Computed values

a-La18.18Hf18.18O63.64, Ce substitutional on Hf, average over sites; HSE06 (remark: this method missed its lab check; a learned potential made the glass); vertical level above valence band (charge +1 to 0): 2.40 eV; vertical level below conduction band (charge +1 to 0): 2.96 eV; vertical level above valence band (charge 0 to -1): 4.56 eV; vertical level below conduction band (charge 0 to -1): 0.77 eV; vertical level above valence band (charge -1 to 0): 1.86 eV; vertical level below conduction band (charge -1 to 0): 3.47 eV
Na2Fe(HPO3)2 [Pnma]; r2SCAN+U shifted to the HSE06 gap; onset of direct absorption at 1 per μm: 5.70 eV; calculated onset above band gap: 1.59 eV; onset of direct absorption at 10 per μm: 6.58 eV; direct absorption at 589 nm: 0.00 per μm; efficiency of an ideal solar cell 0.5 μm thick by direct absorption: 0.0 %
La2N2S [C2/c], conduction electrons; HSE06 with spin–orbit coupling; Seebeck coefficient at 900 K (doping 1e+18 per cm³): -721 μV/K; Seebeck coefficient at 900 K (doping 1e+19 per cm³): -543 μV/K; Seebeck coefficient at 900 K (doping 1e+20 per cm³): -348 μV/K; Seebeck coefficient at 900 K (doping 1e+21 per cm³): -163 μV/K
amorphous 87.6HfO2-12.4Al2O3 (mol%); r2SCAN with HSE06's shift (remark: a learned potential made the glass); calculated Tauc gap: 5.493 eV; refractive index at 633 nm: 2.030